| Formula | Space group | Theory | Result |
|---|---|---|---|
| ZnB2O4 | I4/m | r2SCAN+D3(BJ) | cell volume V (14 atoms) 130.2 Å³ |
| ScYInGa | P4mm | MACE-MPA-0 (machine-learned potential) | unit cell volume (4 atoms) 92.43 Å³ |
| InAuSb2 | P3m1 | LDA | unit cell volume 120.8 Å³; number of atoms in the cell 4 |
| Lu2Co11Zn6 | R-3m | r²SCAN | cell volume (hexagonal axes, Z = 3) 762.1 Å³; volume per atom 13.37 Å³ |
| Ba5Ca | P-62m | BEEF-vdW | cell volume V 352.2 Å³; number of formula units Z 1 |
| ZnY2F8 | C2/m | r²SCAN | volume of the conventional unit cell 288.5 Å³; number of atoms in the cell 22; volume per atom 13.11 Å³ |
| Y3HfIr4 | P4/mmm | r²SCAN | volume of the conventional unit cell (8 atoms) 154.5 Å³; volume per atom 19.31 Å³ |
| BaPbZr2O6 | P4/mmm | SevenNet-0+D3(BJ) (machine-learned potential) | volume of the conventional unit cell (Z = 1) 149.1 Å³ |
| Mn2CrI6 | C2/m | r2SCAN+rVV10 | volume of the conventional unit cell (18 atoms) 598.7 Å³ |
| U4CPS2 | R-3m | r²SCAN | volume of the unit cell (hexagonal axes) 493.9 Å³; number of atoms in the cell 24; volume per atom 20.58 Å³ |
| V2O5 | Cmm2 | r²SCAN | unit cell volume (14 atoms) 175.3 Å³ |
| Mg2Ag2Ga3 | C2/m | r²SCAN | volume of the unit cell 257.9 Å³; number of formula units Z 2 |
| Zr3Mo2Co2Si2 | P4/nmm | r²SCAN | cell volume V 294.5 Å³; number of atoms in the cell 18; volume per atom 16.36 Å³ |
| H2S | P42nm | r2SCAN+D3(BJ) | conventional cell volume 85.50 Å³; number of atoms in the cell 6 |
| Sc2Ru3Ni | R-3m | PET-OMat-S (machine-learned potential) | unit-cell volume (hexagonal axes) 282.6 Å³; number of atoms in the cell 18 |
| Ti2RhSi2 | C2/m | PET-OMat-S (machine-learned potential) | conventional cell volume 299.3 Å³; number of formula units Z 4 |
| MgCd3SeS3 | R3m | r²SCAN | conventional cell volume (hexagonal axes) 612.2 Å³; number of formula units Z 3 |
| NaLaZr2O6 | Cm | GGA-PBEsol | cell volume V 277.2 Å³; number of atoms in the cell 20 |
| erlichmanite (OsS2) | - | GGA-PBE | conventional cell volume (Z = 4) 181.4 Å³ |
| PbCdF6 | R-3 | r²SCAN | cell volume V (hexagonal axes, Z = 3) 374.6 Å³ |
| VF2 | P42/mnm | r2SCAN+U+rVV10 | unit cell volume 74.22 Å³; number of formula units Z 2 |
| SiO2 | P6422 | rigid-ion Morse (force field) | unit cell volume 124.6 Å³; number of atoms in the cell 9 |
| Sc2IrZn | Fm-3m | LDA | unit cell volume 262.2 Å³; number of atoms in the cell 16 |
| C14H18O2 | P-1 | r2SCAN+rVV10 | conventional cell volume (Z = 2) 528.4 Å³; volume per atom 7.770 Å³ |